Simulation summary

We ran HSE on tantalum disulfide (TaS₂) [R3̄m, #166] and found that its density of states within about 0.4 eV of the Fermi energy is 0.364 states/eV per atom.
We ran DFT-LDA on InPdNiCoSb [Pmm2, #25] (1:1 superlattice) and found that its density of states within about 0.4 eV of the Fermi energy is 0.783 states/eV per atom, its degree of spin polarisation around E_F is -1.79 % and its largest local magnetic moment (spin contribution) is 0.081 Bohr magnetons.
When Pt(Ga)⁰ in GaPtRh₆ [C2/m, #12] (periodic cell with 32 atoms) is calculated with GGA-PBEsol, the density of states within about 0.4 eV of the Fermi energy is 1.260 states/eV per atom.
When Cd(Pd) in CsCl-type AlPd (1 in every 16 substituted) is calculated with r²SCAN-L, the density of states within about 0.4 eV of the Fermi energy is 0.321 states/eV per atom.
When Si(Ga) in Bi₄GaIn₃ [P4̄3m, #215] (1 in every 4 substituted) is calculated with AM05, the density of states within about 0.4 eV of the Fermi energy is 0.465 states/eV per atom.
When ZnCo₂Mn [R3̄m, #166] is calculated with r²SCAN (remark: not the ground state; doubtful), the density of states within about 0.4 eV of the Fermi energy is 0.774 states/eV per atom and the largest local magnetic moment (spin contribution) is 3.335 Bohr magnetons.
When GaPdCoTi [I4̄m2, #119] is calculated with HSEsol (remark: doubtful: the average over energy may be far from the value at the Fermi level itself, and can even change the other way), the density of states within about 0.4 eV of the Fermi energy is 0.207 states/eV per atom.
When Ag₂MgTeSe₄ [Imma, #74] (ε_biax = -0.5% in the (010) plane) is calculated with r²SCAN, the density of states within about 0.4 eV of the Fermi energy is 0.280 states/eV per atom, the energy relative to the unstrained structure is 0.290 meV atom⁻¹ and the avg. in-plane stress (+ = tension) is -0.435 GPa.
When Li(Mg) in Mg₂BaSi₂ [I4/mmm, #139] (1 in every 10 substituted) is calculated with r²SCAN, the density of states within about 0.4 eV of the Fermi energy is 0.210 states/eV per atom.
We ran r²SCAN on Cu(Ag) in ZnAg₆Ca₂ [P3̄m1, #164] (1 in every 18 substituted) and found that its density of states within about 0.4 eV of the Fermi energy is 0.345 states/eV per atom.
We ran HSE on V2RuIrRh8 [C2/m] (+2.4% shear strain between [100] and [010]) and found that its density of states within about 0.4 eV of the Fermi energy is 0.614 states/eV per atom.
We ran r²SCAN on Ba2Ir3O8 [C2/m] (+2.4% biaxial strain in the (001) plane) (remark: doubtful: the average over energy may be far from the value at the Fermi level itself, and can even change the other way) and found that its density of states within about 0.4 eV of the Fermi energy is 0.452 states/eV per atom.
When TiZr₄WN₆ [P4mm, #99] is calculated with r²SCAN+D3(BJ)-ATM, the density of states within about 0.4 eV of the Fermi energy is 0.422 states/eV per atom.
We ran AM05 on Fe₂MnGe [P4/mmm, #123] and found that its density of states within about 0.4 eV of the Fermi energy is 0.818 states/eV per atom, its degree of spin polarisation around E_F is -13.70 % and its largest local magnetic moment (spin contribution) is 2.282 Bohr magnetons.
When WAlO4 [Pmmm] is calculated with GGA-PBEsol, the density of states within about 0.4 eV of the Fermi energy is 0.203 states/eV per atom.
We ran SG4 on Ag₃Hf [P4/nmm, #129] and found that its density of states within about 0.4 eV of the Fermi energy is 0.354 states/eV per atom.
When NbHfSe₃Te [Pm, #6] is calculated with GGA-PBEsol, the density of states within about 0.4 eV of the Fermi energy is 0.499 states/eV per atom.
We ran r²SCAN on Ga substituting for Al (7-fold site) in SrZn2Al5 [Immm] (1 in 20) and found that its density of states within about 0.4 eV of the Fermi energy is 0.247 states/eV per atom.
When In₂B₄P₃Sb₃ [P3m1, #156] is calculated with LAK, the density of states within about 0.4 eV of the Fermi energy is 0.162 states/eV per atom.
We ran rev-vdW-DF2 on VZrGe [I4/mmm, #139] and found that its density of states within about 0.4 eV of the Fermi energy is 0.665 states/eV per atom.
When Nb₃Ta₈ [C2/m, #12] (ε_biax = -3% in the (001) plane) is calculated with GGA-PBEsol, the density of states within about 0.4 eV of the Fermi energy is 1.304 states/eV per atom, the energy relative to the unstrained structure is 28.41 meV atom⁻¹ and the avg. in-plane stress (+ = tension) is -8.573 GPa.
When As(Pd)⁰ (12-fold site) in Pd₅PtAs [P4/mmm, #123] (periodic cell with 28 atoms) is calculated with SCAN+rVV10, the density of states within about 0.4 eV of the Fermi energy is 0.658 states/eV per atom.
We ran HISS on W(Nb) in Ir₂Nb₂Mg [P4/mbm, #127] (1 in every 12 substituted) and found that its density of states within about 0.4 eV of the Fermi energy is 0.388 states/eV per atom.
When Hf substituting for Zr (8-fold site) in Co2Zr3Si4 [C2/m] (11.1% Hf) is calculated with GGA-PBEsol, the density of states within about 0.4 eV of the Fermi energy is 0.603 states/eV per atom.
We ran HSE12s on Ti(Ta) (site 2 of 7) in NbTa₁₅ [Cmmm, #65] (1 in every 45 substituted) and found that its density of states within about 0.4 eV of the Fermi energy is 1.137 states/eV per atom.
We ran r²SCAN on PdHgIn4 [R-3m] and found that its density of states within about 0.4 eV of the Fermi energy is 0.341 states/eV per atom and its relative energy vs. P4/mmm ordering is 0.169 meV atom⁻¹.
When Pd(Zn)⁰ in ZnAuPdSc [F4̄3m, #216] (periodic cell with 32 atoms) is calculated with GGA-PBEsol, the density of states within about 0.4 eV of the Fermi energy is 0.483 states/eV per atom.
We ran GGA-PBEsol on GeBi2Se4 [R-3m] (under +0.8% of biaxial strain in the (0001) plane (on the ordered crystal's own axes)) and found that its density of states within about 0.4 eV of the Fermi energy is 0.454 states/eV per atom.
When AgSn4Sb5 [I4/mmm] is calculated with SG4, the density of states within about 0.4 eV of the Fermi energy is 0.508 states/eV per atom.
We ran r²SCAN+rVV10+SOC on Pt₅Mg₂Sb [Pbam, #55] and found that its density of states within about 0.4 eV of the Fermi energy is 0.353 states/eV per atom.
When MoVGe₄ [C2/m, #12] is calculated with MS-PBEl, the density of states within about 0.4 eV of the Fermi energy is 0.375 states/eV per atom.
When AlCoLa [Pbcm, #57] is calculated with HSE (remark: doubtful: it relaxed to a cell whose proportions differ from the given one's by over 8%), the density of states within about 0.4 eV of the Fermi energy is 0.359 states/eV per atom.